DFT results

With DFT-PBE, we obtain for tetragonal Re$_4$LaB$_4$ [P4$_2$/n] a ΔH$_f$ of -0.32 eV/atom.
Calculations on triclinic NiLiF$_3$ [P1] with r²SCAN+rVV10 yield a ΔH$_f$ of -2.61 eV/atom.